Computed values

crystal  symmetry  theory  result
AgNCO  No. 11  r²SCAN+D3(BJ)  conventional cell volume (8 atoms) 113.5 Å³
Sr2TeBr2  No. 166  MACE-MPA-0+D3(BJ) (machine-learned potential)  unit cell volume (hexagonal axes) 545.5 Å³; number of atoms in the cell 15; volume per atom 36.37 Å³
Pt3B2  No. 167  MS-B86bl  volume of the unit cell (hexagonal axes) 362.4 Å³; number of atoms in the cell 30
KBaNb2O6  No. 123  r2SCAN  unit cell volume (10 atoms) 132.9 Å³
orthorhombic CaVO3  -  HSE06  unit cell volume (20 atoms) 209.1 Å³; volume per atom 10.46 Å³
CaSnN2  No. 122  r2SCAN  unit cell volume (16 atoms) 253.4 Å³
BaB5O7N  No. 4  r²SCANh  volume of the conventional unit cell (56 atoms) 465.9 Å³
Cd2SeTe  No. 156  optB88-vdW  unit-cell volume 130.6 Å³; number of formula units Z 1; volume per atom 32.66 Å³
cubic AlAs  -  AFQMC  conventional cell volume 183.4 Å³; number of atoms in the cell 8
NdRu2O5  No. 62  r2SCAN  cell volume V (Z = 4) 369.0 Å³
Ta5NbTe6  No. 189  PBEsol  cell volume V 250.5 Å³; number of formula units Z 1
CsBiSe2  No. 160  PET-MAD-S 1.6 (machine-learned potential)  volume of the conventional unit cell (hexagonal axes, 12 atoms) 412.3 Å³; volume per atom 34.36 Å³
alpha-SnO  No. 129  PBE0  unit cell volume (4 atoms) 72.60 Å³; volume per atom 18.15 Å³
Y5AuCu4  No. 123  MACE-MPA-0 (machine-learned potential)  cell volume (10 atoms) 218.0 Å³
BiSbTe3  No. 8  PBE+D3(BJ)  unit cell volume 634.9 Å³; number of formula units Z 4; volume per atom 31.74 Å³
Sc6GeS4  C2/m  r2SCAN  volume of the conventional unit cell 427.0 Å³; number of atoms in the cell 22
MgZrCoIn  No. 216  HSEsol  volume of the conventional unit cell 261.1 Å³; number of atoms in the cell 16; volume per atom 16.32 Å³
TaNb2Si2C5  No. 156  r2SCAN  volume of the unit cell 126.6 Å³; number of formula units Z 1; volume per atom 12.66 Å³
Ti2VC3  P4/mmm  PET-OMat-S (machine-learned potential)  unit-cell volume (12 atoms) 117.2 Å³
SnSiO4  No. 65  SevenNet-0 (machine-learned potential)  volume of the unit cell 122.8 Å³; number of formula units Z 2
ZrNbSi  No. 156  PBEsol  unit cell volume 56.52 Å³; number of formula units Z 1; volume per atom 18.84 Å³
RuAu2O5  No. 107  vdW-DF2  cell volume (Z = 2) 265.0 Å³
Sb4H3Cl9  Pm  r²SCAN+D4  unit-cell volume (16 atoms) 420.3 Å³
L21 NbCo2Al  -  HSE06  unit cell volume 211.3 Å³; number of atoms in the cell 16